Ra2PoSe2 in I4/mmm / r²SCAN+rVV10 / electron effective mass m*: 0.61 m_0
Tl3PO3S in P6_3 / r²SCAN+rVV10 / electron effective mass m*: 0.61 m_0
CsK2FeH6 (cesium potassium iron hydride) in I4/mmm / r²SCAN / electron effective mass m*: 2.70 m_0
Li2V3SbO8 in R-3m / r²SCAN+U / electron effective mass m*: 45.00 m_0
Rb2Ca3Br8 (rubidium calcium bromide) in C2/m / r²SCAN+rVV10 / electron effective mass m*: 0.42 m_0
HgGa2Te2S2 in C2 / r²SCAN+rVV10 / electron effective mass m*: 0.22 m_0
PbCd4Se5 (lead cadmium selenide) in Imm2 / DFT-LDA / electron effective mass m*: 0.54 m_0
Ga3B2P5 in Imm2 / GGA-PBEsol / electron effective mass m*: 0.36 m_0
CsIrTaO6 (cesium iridium tantalum oxide) in Imma / r²SCAN / electron effective mass m*: 1.50 m_0
Na2LiAgCl4 (sodium lithium silver chloride) in Imma / r²SCAN / electron effective mass m*: 0.41 m_0
RbZn2In2F7 (rubidium zinc indium fluoride) in R32 / r²SCAN / electron effective mass m*: 0.68 m_0
CaGeSeO6 in P312 / r²SCAN / electron effective mass m*: 0.62 m_0